compound	space group	theory	remark	result
SrIr2Al2	P4/nmm	r²SCAN	-	ΔE_f -0.78 eV atom⁻¹
amorphous Al30Si28Ba22B20 oxynitride with 25% N	-	r²SCAN+rVV10	a learned potential made the glass	average bond length 2.111 angstrom; energy of formation ΔE_f -2.564 eV atom⁻¹
silver copper nickel oxide (AgCu3Ni4O12)	Im-3, No. 204	r²SCAN+U	-	plasma energy 1.69 eV; root-mean-square Fermi velocity 1.24 ×10⁵ m/s; product of resistivity and mean free path 24.3 ×10⁻¹⁶ Ω m²; spin polarization of the current 100 %
Hf2Mn	I4/mmm	r²SCAN	-	mean atomic volume 17.8 Å3/atom